First-principles data

ZnIn2SnAs4 (I-42m), at 600 K by r²SCAN+rVV10 -> heat-carrier mean free path (median) 130 nm, median phonon group velocity (heat-carrying modes) 2.3 km s⁻¹, median heat-carrier lifetime 58 ps
KPt2S3 (R-3m), substitutional As impurity at the S site (As_S) by r²SCAN with HSE06 band edges -> emission FWHM at 300 K for hole capture in charge state -1 0.28 eV
Sr5AgZn4 (P4/mmm) by r²SCAN -> minimum strontium–zinc bond distance d_min 3.36 angstrom, minimum strontium–silver bond distance d_min 3.38 angstrom
Au4Be3 (I4/mmm) by r²SCAN -> volume-normalised absorption cross-section of a small spherical particle in water over 400–700 nm 22 μm²/μm³, volume-normalised absorption cross-section of a small spherical particle in water over 700–1350 nm 2.7 μm²/μm³
α-RbN3 (I4/mcm) by r²SCAN -> V/N 19 Å³ per atom
orthorhombic Bi2Se3 (Pnma), interstitial Se, in the growth that favours it most by r²SCAN+rVV10 with HSE06 band edges (remark: further charges may be stable) -> defect formation energy E^f for a mid-gap Fermi level 1.10 eV
MnCu4In (P6_3mc), double counting: following, bands: r2scan, kelvin: 600 by r²SCAN+DMFT at 600 K -> magnetic-ion contribution to the states at the poorer edge of the DMFT gap (0 if there is no gap or a wide band sets it) 0.00 %
Ba5In4Te4S7 (Imm2), at 300 K by r²SCAN+rVV10 -> lattice thermal conductivity along the a axis 2.3 W/m-K, LTC along the b-axis 0.76 W/m-K, lattice thermal conductivity along the c axis 0.98 W/m-K
C5H4N2Se2 (P2_1/m) by r²SCAN+D3(BJ) -> V/N 12 Å³ per atom
ordered W0.5Mo0.5Se2 (Cmm2), substitutional Eu impurity at the W site (Eu_W), in the growth that favours it most by r²SCAN+rVV10 with HSE06 band edges -> defect formation energy of the +1 charge state for E_F at the valence band edge 4.32 eV, defect formation energy of the 0 charge state for E_F at the valence band edge 4.14 eV, defect formation energy of the -1 charge state for E_F at the valence band edge 4.50 eV, defect formation energy of the -2 charge state for E_F at the valence band edge 5.21 eV, defect formation energy of the -3 charge state for E_F at the valence band edge 6.58 eV
HMgOF (Pmn2_1) by r²SCAN -> E_f -2.6 eV per atom
YMgInS4 (Imma), Ca on Y's site by r²SCAN with HSE06 band edges (remark: further charges may be stable) -> no. of unpaired electrons for defect charge 0 1, no. of unpaired electrons for defect charge -1 0.00
Sr3FeNb2O9 (P-3m1) by r²SCAN -> minimum optical phonon frequency ω_min at the Γ point (imaginary modes negative) 40.70 cm^-1
eta-Ti3N2, (0001) face, terminated by Ti over N by r²SCAN -> isotropic part of the surface stress tensor (positive for tension) 0.1 N/m
In2S3 (Cmc21) by r²SCAN+rVV10 -> mean vibrational wavenumber of the In sublattice 119 cm^-1, mean vibrational wavenumber of the S sublattice 243 cm^-1
Ti4Si2CN (P-3m1) by GGA-PBEsol -> room-temperature resistivity 14 μΩ·cm
amorphous 42.9B2O3·57.1SiO2 by r²SCAN (remark: a learned potential made the glass) -> static dielectric constant ε_0 3.584
2H-calcium digermanide, hole carriers by HSE06+SOC -> thermoelectric power (TEP) at 600 K with doping of 1e+18 per cubic centimetre -57 μV K⁻¹, thermoelectric power (TEP) at 600 K with doping of 1e+19 per cubic centimetre -56 μV K⁻¹, thermoelectric power (TEP) at 600 K with doping of 1e+20 per cubic centimetre -47 μV K⁻¹
Pm-3m AuZn(100) on Imma SiB3(100) by r²SCAN+rVV10 with HSE06 band edges (remark: this method failed a lab check: a barrier's change between two metals on one substrate) -> n-type barrier height 1.56 eV, p-type barrier height 0.63 eV
Ca2AgInS4 (Cm) by PET-OMAD-S (machine-learned potential) -> minimum optical phonon frequency ω_min at the Γ point (imaginary modes negative) 29.26 cm^-1
EuBr2 (P-3m1) by r²SCAN+rVV10 -> basal-plane hole effective mass 14 m0
Pd6Cu2Zn (C2/m) by r²SCAN -> ħω_p (intraband, unscreened) 4.19 eV, lowest of the three principal unscreened plasma energies 3.75 eV, plasmonic figure of merit −ε′/ε″ at 633 nm 0.61, solar absorptivity of the opaque material 31 %, visible transmittance T_vis at a film thickness of 10 nm 24 %, spectral width of the hyperbolic regime 0.00 eV
Fe2GaB (P-6m2) by r²SCAN -> net magnetization 1.0 μB per atom
CsGaNH (P3m1) by PET-OMat-S (machine-learned potential) -> minimum optical phonon frequency ω_min at the Γ point (imaginary modes negative) 68.73 cm^-1